Calculated properties

Task: estimate the r2SCAN result for the (001) surface of MgSi2B12 [Pnma] (ending in MgB6 over Si).
Answer: filled surface states above valence top 0.90 eV, empty surface states below conduction bottom 0.91 eV and tensile surface stress averaged over directions -1.6 N/m

Q: What does r2SCAN+U give for the Mn<sub>2</sub>BaF<sub>6</sub>(10-11) surface [P-31m] (F termination above F and Mn)?
A: The filled surface states above valence top is 0.19 eV and the tensile surface stress averaged over directions is 0.6 N/m.

Task: estimate the r2SCAN+U result for the (100) surface of BaMnF4 [Cmc21] (ending in half a plane of BaMnF4 over BaMnF4).
Answer: filled surface states above valence top 0.20 eV, empty surface states below conduction bottom 0.28 eV and tensile surface stress averaged over directions 0.5 N/m

Q: What does r2SCAN give for the olivine-type Al<sub>2</sub>MgS<sub>4</sub>(110) surface (AlS<sub>4</sub> termination above Mg)?
A: The filled surface states above valence top is 1.28 eV and the tensile surface stress averaged over directions is -0.4 N/m.

Task: estimate the r2SCAN+U result for the (010) surface of Y2CoCrO6 [P21/c] (ending in 2 O over Y).
Answer: filled surface states above valence top 0.31 eV, empty surface states below conduction bottom 0.33 eV and tensile surface stress averaged over directions 0.5 N/m

Task: estimate the r2SCAN+rVV10 result for the C<sub>24</sub>H<sub>26</sub>Cd<sub>2</sub>N<sub>4</sub>O<sub>10</sub>(-111) surface [P-1] (H termination above 2 H).
Answer: filled surface states above valence top 0.31 eV and tensile surface stress averaged over directions 0.3 N/m

Q: What does r2SCAN give for the NASICON-type CdZr<sub>4</sub>P<sub>6</sub>O<sub>24</sub>(10-11) surface (O termination above O, P, O, O and Zr)?
A: The filled surface states above valence top is 1.37 eV and the tensile surface stress averaged over directions is 0.7 N/m.

Q: What does r2SCAN give for the AgLa<sub>3</sub>GeS<sub>7</sub>(11-20) surface [P6<sub>3</sub>] (La termination above S)?
A: The filled surface states above valence top is 0.67 eV, the empty surface states below conduction bottom is 0.57 eV and the tensile surface stress averaged over directions is 0.4 N/m.